Within r2SCAN with HSE06 band edges, cobalt incorporated on the zinc sublattice in zinc thiogallate [P-42m] (remark: further charges may be stable) is found to have a N_unpaired (q = +1) of 4, a N_unpaired (q = 0) of 3 and a N_unpaired (q = -1) of 2.

Within r2SCAN with HSE06 band edges, W on Nb's site in MgNb2O6 [Pbcn] (remark: further charges may be stable) is found to have a N_unpaired (q = +1) of 0.00, a N_unpaired (q = 0) of 1 and a N_unpaired (q = -3) of 0.00.

Lithium incorporated on the strontium sublattice in SrMgB2O5 [P21/c] was studied in r2SCAN with HSE06 band edges (remark: further charges may be stable), where its N_unpaired (q = 0) equals 1 and its N_unpaired (q = -1) equals 0.00.

A carbon interstitial defect in 2H-molybdenum disulfide was studied in r2SCAN+rVV10 with HSE06 band edges, where its N_unpaired (q = -1) equals 1 and its N_unpaired (q = -2) equals 0.00.